BN in P-6m2 was studied in DFT (LDA) (remark: doubtful: the k-points may have missed a band edge, or a crossing of bands), where its electron effective mass m* equals 0.81 m₀.
rhombohedral SnCN<sub>2</sub> in No. 166 was studied in DFT-PBE, where its electron effective mass m* equals 0.49 m₀.
monoclinic Rb<sub>2</sub>Cd<sub>2</sub>TeO<sub>6</sub> in No. 12 was studied in DFT-r2SCAN, where its electron effective mass m* equals 0.38 m₀.
Within DFT-PBEsol, trigonal YGaN<sub>2</sub> in No. 156 (biaxial ε<sub>∥</sub> = -1%, (0001) plane) is found to have an electron effective mass m* of 0.15 m₀.
Within DFT-r2SCAN, orthorhombic LaYAl<sub>2</sub>O<sub>6</sub> in No. 44 is found to have an electron effective mass m* of 0.78 m₀.
Within DFT-r2SCAN, cubic silver oxide in No. 224 is found to have an electron effective mass m* of 0.53 m₀. In experiments on Ag2O (Pn-3m), the electron mass is 0.7 m_e.
CaCd2P2 in P-3m1 (on the lattice of CaZn2P2) was studied in r2SCAN+D3(BJ), where its electron effective mass m* equals 0.48 m₀.
Within DFT (LDA), NaCl-type calcium selenide is found to have an electron effective mass m* of 0.35 m₀.
Within DFT-r2SCAN, tetragonal beryllium tungstate in No. 82 is found to have an electron effective mass m* of 3.66 m₀.
tetragonal potassium tetrabromoplatinate(II) in No. 123 (biaxial ε<sub>∥</sub> = -2%, (001) plane) was studied in DFT-r2SCAN, where its electron effective mass m* equals 0.67 m₀.
Within PBE+D4, c-boron arsenide is found to have an electron effective mass m* of 0.29 m₀.
trigonal GaBP<sub>2</sub> in No. 156 (biaxial ε<sub>∥</sub> = +3.6%, (0001) plane) was studied in DFT (LDA) (remark: doubtful), where its electron effective mass m* equals 0.36 m₀.
Within DFT-PBEsol, sphalerite zinc telluride (biaxial ε<sub>∥</sub> = -2.4%, (001) plane) is found to have an electron effective mass m* of 0.09 m₀. When unstrained ZnTe (F-43m) is measured, the electron mass is 0.12 m_e (average weighted mass).
triclinic BiTe<sub>2</sub>Br<sub>4</sub> in No. 2 was studied in r2SCAN+rVV10, where its electron effective mass m* equals 2.01 m₀.
Within DFT (LDA), tetragonal Al<sub>2</sub>GaAs<sub>3</sub> in No. 119 (biaxial ε<sub>∥</sub> = +3%, (110) plane) is found to have an electron effective mass m* of 0.07 m₀.
Within DFT-r2SCAN, chalcopyrite BeGeAs<sub>2</sub> is found to have an electron effective mass m* of 0.36 m₀.
CsMnAuTe2 in Cmme was studied in r2SCAN+rVV10, where its electron effective mass m* equals 0.70 m₀.
marcasite FeS2 in Pnnm (at 10 GPa) was studied in DFT (LDA) (remark: doubtful), where its electron effective mass m* equals 1.41 m₀.
4H-SiC in P63mc was studied in DFT-PBEsol, where its electron effective mass m* equals 0.35 m₀. When it is measured, the electron mass is 0.36 m_e (4H, conductivity).
Within PBE+D3(BJ), tetragonal Na<sub>2</sub>HgO<sub>2</sub> in No. 139 (biaxial ε<sub>∥</sub> = -4.5%, (001) plane) is found to have an electron effective mass m* of 0.59 m₀.
Within DFT-r2SCAN, rhombohedral Mg<sub>2</sub>GaSbO<sub>6</sub> in No. 146 is found to have an electron effective mass m* of 0.37 m₀.
Within DFT (LDA), zinc-blende SiGe in No. 216 (biaxial ε<sub>∥</sub> = +0.5%, (001) plane) is found to have an electron effective mass m* of 0.27 m₀.
Within WC, orthorhombic GeSi<sub>2</sub>O<sub>6</sub> in No. 21 is found to have an electron effective mass m* of 1.64 m₀.
Within DFT-r2SCAN, rhombohedral lead titanate in No. 160 is found to have an electron effective mass m* of 2.18 m₀.
BaMg2Sb2 in P-3m1 (at 4.5 GPa) was studied in LDA (VWN), where its electron effective mass m* equals 0.31 m₀.
Within WC, orthorhombic K<sub>2</sub>Li<sub>2</sub>TeS in No. 74 is found to have an electron effective mass m* of 0.28 m₀.
rock-salt magnesium selenide was studied in DFT-r2SCAN, where its electron effective mass m* equals 0.30 m₀.
tetragonal CdZnTe<sub>2</sub> in No. 115 was studied in DFT-PBEsol, where its electron effective mass m* equals 0.07 m₀.
orthorhombic Hf<sub>2</sub>ZrN<sub>3</sub>I<sub>3</sub> in No. 59 was studied in r2SCAN+rVV10, where its electron effective mass m* equals 0.46 m₀.
Al4P3As in Pm was studied in DFT-PBEsol (remark: doubtful), where its electron effective mass m* equals 0.32 m₀.
cubic diamond (carbon) (-0.8% uniaxial strain parallel to [001]) was studied in DFT-PBE, where its electron effective mass m* equals 0.40 m₀. As measured, unstrained C (diamond, Fd-3m) has an electron mass of 0.386 m_e (single crystal, conductivity, time-resolved cyclotron resonance).
Within DFT-PBEsol, tetragonal CsKH<sub>2</sub> in No. 123 is found to have an electron effective mass m* of 0.51 m₀.